According to r2SCAN meta-GGA, tetragonal BeRh5Sc2B2 (space group P4/mbm) has a net moment per formula unit of 0.00 μB. At the r2SCAN meta-GGA level, tetragonal RhMnH2 (space group P4/mmm) shows a magnetic moment per formula unit of 0.00 μB. According to r2SCAN meta-GGA, hexagonal HfAc3As5 (space group P6_3/mcm) has a net magnetic moment of 0.00 μB/formula unit. At the r2SCAN+rVV10 level, hexagonal NbCsCl3 (space group P-6m2) shows a magnetic moment of 0.00 μB per formula unit. According to r2SCAN meta-GGA, C15 Pt2Gd (remark: the magnetic order is undecided) has a total spin moment of 7.1 μB per formula unit. At the r2SCAN meta-GGA level, Ta6CN2 (space group P-31m) shows a magnetic moment of 0.00 μB/formula unit. At the r2SCAN meta-GGA level, MnPdPt2O6 (space group Cmmm) (remark: not the ground state) shows a net moment per formula unit of 4.99 μB. According to r2SCAN meta-GGA, hexagonal SnRhHo (space group P-62m) (remark: 4f moments left out) has a net moment per formula unit of 0.00 μB. At the HSE06+D3 level, Ta3TeI6Br (space group Cm) shows a total spin moment per formula unit of 0.00 μB. According to HSE06 hybrid DFT, rhombohedral ZnCaBa4Se2O12 (space group R-3m) has a net moment per formula unit of 0.00 μB. According to r2SCAN+U, rhombohedral FeNi2LiO6 (space group R-3) (remark: the magnetic order is undecided) has a magnetic moment of 0.00 μB per formula unit. At the DFT (PBEsol) level, Mn2OsSi (space group Pmmm) (remark: doubtful; another spin order may be lower) shows a total magnetic moment of 2.01 μB/formula unit.